Simulation summary

* dolomite-type SrMgC2O6, at a temperature of 300 K: r2SCAN meta-GGA heat capacity at constant volume (Cv) 2.27 MJ/(m³ K)
* monoclinic AgRuS2O8 (C2/m), at a temperature of 300 K: r2SCAN meta-GGA heat capacity at constant volume (Cv) 2.17 MJ/(m³ K)
* Cd4Al6O12S (I-43m), at 300 K: r2SCAN meta-GGA heat capacity at constant volume (Cv) 1.96 MJ/(m³ K), third-order anharmonic force in classically sampled thermal configurations as a percent of the harmonic force 16
* rhombohedral RbZn2BO3Cl2 (R32), at a temperature of 300 K: r2SCAN meta-GGA heat capacity at constant volume (Cv) 1.48 MJ/(m³ K)
* monoclinic lanthanum pentaphosphate (P21/c), at a temperature of 300 K: r2SCAN meta-GGA heat capacity at constant volume (Cv) 1.94 MJ/(m³ K)
* AsTeS2 (P1), at 300 K: r²SCAN+rVV10 heat capacity at constant volume (Cv) 1.31 MJ/(m³ K), third-order anharmonic force in classically sampled thermal configurations as a percent of the harmonic force 18